Computed values

| Formula | Symmetry | Functional | Result |
|---|---|---|---|
| Cs3OAt | P6_3/mmc | r²SCAN+rVV10 | magnitude of e²qQ/h at the O site 0.827 MHz; highest O NQR frequency 0.248 MHz; Vzz(At) 2.11 ×10²¹ V/m²; η of the EFG at At 0.00 |
| Ca2TiIr3Ge4 | P-4m2 | r²SCAN | magnitude of e²qQ/h at the Ti site 18.1 MHz; highest Ti NQR frequency 3.87 MHz |
| SrAg5In2 | Immm | r²SCAN | magnitude of e²qQ/h at the In site 214 MHz; highest In NQR frequency 34.7 MHz |
| Ca2YBiO6 | R-3 | r²SCAN | magnitude of e²qQ/h at the O site 5.25 MHz; highest O NQR frequency 1.56 MHz |